F in P63/m, at 4 GPa
functional: evGW@r2SCAN
calculated band gap E_g: 13.25 eV

Sr2TiO(AsO4)2 in Cc
functional: HSE06
calculated band gap E_g: 4.80 eV

Y₂Au₂GeSi in P6̄m2, hexagonal
functional: HSE06
calculated band gap E_g: 0.00 eV

Li₈ThSe₆ in R3̄, rhombohedral
functional: HSE06
calculated band gap E_g: 3.86 eV